Calculated properties

## HfP<sub>2</sub>S<sub>6</sub> in Fdd2
r2SCAN+rVV10 results
mean phonon frequency (Hf): 111 cm-1
mean phonon frequency (P): 412 cm-1
mean phonon frequency (S): 250 cm-1

## Zn<sub>2</sub>AuAg<sub>3</sub> in C2/m
DFT (r2SCAN) results
interband ε2 (0.5 eV): 97
interband ε2 (0.75 eV): 54
interband ε2 (1 eV): 28
interband ε2 (1.25 eV): 17
interband ε2 (1.5 eV): 11
interband ε2 (2 eV): 6.6

## Ga<sub>0.375</sub>Al<sub>0.625</sub>N/GaN heterojunction (substrate: GaN(10−10))
HSE06 + SOC results
electron barrier from the first layer into the second: -0.621 eV
calculated first layer's gap: 4.29 eV
calculated second layer's gap: 3.22 eV

## PdCdCl<sub>4</sub> in P2<sub>1</sub>/c
r2SCAN+rVV10 results
energy above hull: 38 meV/atom
cohesive energy: 2.87 eV/atom
density: 4.29 g/cm³

## amorphous Ti0.6Hf0.4O2 on Si
dielectric-dependent PBE0 results
remark: a learned potential made the glass; this method failed its lab check
calculated insulator gap: 4.914 eV

## YPdCuGe2 in I-4m2
DFT (r2SCAN) results
interband ε2 (0.5 eV): 19
interband ε2 (0.75 eV): 21
interband ε2 (1 eV): 28
interband ε2 (1.25 eV): 16
interband ε2 (1.5 eV): 13
interband ε2 (2 eV): 14

## Sn<sub>4</sub>Si<sub>3</sub>Ge<sub>3</sub> in Cm
DFT-PBEsol results
formation energy: 0.1 eV/atom

## V<sub>2</sub>CuS<sub>4</sub> in Fd-3m
PBE0 results
calculated band gap: 0.0 eV
observed: band gap = 0 eV (spinel, a metal, no gap)